DFT results

r²SCAN+SOC gives Au2 Pt1 Zn3 in P4/mmm a volume of the unit cell of 90.38 Å³ and a number of formula units Z of 1. revPBE+D3 gives Br1 Cd1 Hg1 S1 in Cmmm a volume of the unit cell (Z = 8) of 845.1 Å³. DFT-PBEsol gives Ca1 Ni2 P4 in I4/mmm a volume of the unit cell (Z = 2) of 225.7 Å³. DFT-PBE predicts that O2 Si1 in I41/amd has a volume of the unit cell of 106.0 Å³ and a number of atoms in the cell of 12. MACE-MPA-0 (machine-learned potential) predicts that Al3B2P3Sb2 in R3m has a volume of the unit cell (hexagonal axes, Z = 3) of 596.0 Å³ and a volume per atom of 19.87 Å³. MACE-MPA-0 (machine-learned potential) gives Mg2 O2 S2 Zr1 in Cm a volume of the unit cell of 253.7 Å³ and a number of formula units Z of 2. r²SCAN+rVV10 gives KSc2InTe4 in P2/m a volume of the unit cell of 249.4 Å³ and a number of atoms in the cell of 8. WC gives fcc Ag a volume of the unit cell of 67.54 Å³ and a number of atoms in the cell of 4. PET-OMat-S (machine-learned potential) predicts that Co2PtNi2 in I4/mmm has a volume of the unit cell (Z = 2) of 119.2 Å³. PBEsol+D3(BJ) gives As2 B3 P1 in Imm2 a volume of the unit cell (12 atoms) of 151.5 Å³. DFT-PBEsol predicts that WMoO4 in Imm2 has a volume of the unit cell of 202.3 Å³, a number of formula units Z of 2 and a volume per atom of 16.86 Å³. r²SCAN+rVV10 predicts that Tl4(I2)(IO3)2I2 in C2/m has a volume of the unit cell of 862.1 Å³ and a number of formula units Z of 2. PET-OMat-S (machine-learned potential) gives Sc3 Zr1 in P-6m2 a volume of the unit cell of 97.07 Å³ and a number of formula units Z of 1. r²SCAN+U gives Fe1 Ga1 Li2 O4 in P2/m a volume of the unit cell (8 atoms) of 71.84 Å³ and a volume per atom of 8.980 Å³. r²SCAN+rVV10 predicts that HfZn in Pm-3m has a volume of the unit cell (2 atoms) of 34.86 Å³. DFT-PBEsol predicts that Al4 Y1 Zn1 in P-3m1 has a volume of the unit cell (12 atoms) of 221.7 Å³.